Ce6OsBr10 (No. 2); r2SCAN+U; mean Bader basin volume (Ce): 23.2 Å³; mean Bader basin volume (Os): 36.6 Å³; mean Bader basin volume (Br): 41.9 Å³
Sr2Ca2Zn3 (R-3m); r2SCAN; mean Bader basin volume (Sr): 26.6 Å³; mean Bader basin volume (Ca): 17.0 Å³; mean Bader basin volume (Zn): 42.4 Å³
Li2ZrS3 (C2/m); r2SCAN; mean Bader basin volume (Li): 3.7 Å³; mean Bader basin volume (Zr): 12.2 Å³; mean Bader basin volume (S): 29.5 Å³
Sr2IrCuAl4 (No. 38); r2SCAN; mean Bader basin volume (Sr): 20.4 Å³; mean Bader basin volume (Ir): 40.7 Å³; mean Bader basin volume (Cu): 27.8 Å³; mean Bader basin volume (Al): 16.3 Å³
molybdenum disulfide (MoS2) (No. 187); r2SCAN+rVV10; mean Bader basin volume (Mo): 12.4 Å³; mean Bader basin volume (S): 23.5 Å³
Sc3Ga3Al2 (Cmcm); r2SCAN; mean Bader basin volume (Sc): 12.7 Å³; mean Bader basin volume (Ga): 27.1 Å³; mean Bader basin volume (Al): 14.4 Å³
La3Sb2As (No. 71); r2SCAN+rVV10; mean Bader basin volume (La): 24.0 Å³; mean Bader basin volume (Sb): 43.9 Å³; mean Bader basin volume (As): 38.1 Å³
Mg6PdPt2 (P-3m1); r2SCAN; mean Bader basin volume (Mg): 6.4 Å³; mean Bader basin volume (Pd): 27.3 Å³; mean Bader basin volume (Pt): 44.2 Å³
ZnIn2Sn (No. 123); r2SCAN; mean Bader basin volume (Zn): 18.4 Å³; mean Bader basin volume (In): 24.0 Å³; mean Bader basin volume (Sn): 27.9 Å³
Y2MgPd2 (No. 127); r2SCAN; mean Bader basin volume (Y): 16.6 Å³; mean Bader basin volume (Mg): 12.7 Å³; mean Bader basin volume (Pd): 32.7 Å³
CsBC3BrF9 (No. 198); r2SCAN; mean Bader basin volume (Cs): 37.1 Å³; mean Bader basin volume (B): 2.5 Å³; mean Bader basin volume (C): 4.9 Å³; mean Bader basin volume (Br): 36.5 Å³; mean Bader basin volume (F): 15.5 Å³
CsLiSnCl4 (No. 11); r2SCAN+rVV10; mean Bader basin volume (Cs): 37.7 Å³; mean Bader basin volume (Li): 3.4 Å³; mean Bader basin volume (Sn): 25.0 Å³; mean Bader basin volume (Cl): 33.0 Å³
C20H15OPS2 (P-1); r2SCAN+rVV10; mean Bader basin volume (C): 11.7 Å³; mean Bader basin volume (H): 6.4 Å³; mean Bader basin volume (P): 4.9 Å³; mean Bader basin volume (O): 18.0 Å³; mean Bader basin volume (S): 24.2 Å³
Hf4Bi3S (No. 59); r2SCAN+rVV10; mean Bader basin volume (Hf): 17.6 Å³; mean Bader basin volume (Bi): 35.7 Å³; mean Bader basin volume (S): 25.3 Å³
BaYNiS3 (No. 63); r2SCAN; mean Bader basin volume (Ba): 25.9 Å³; mean Bader basin volume (Y): 14.1 Å³; mean Bader basin volume (Ni): 13.3 Å³; mean Bader basin volume (S): 28.1 Å³
LaAu2Ge2 (No. 139); r2SCAN; mean Bader basin volume (La): 22.4 Å³; mean Bader basin volume (Au): 22.7 Å³; mean Bader basin volume (Ge): 18.5 Å³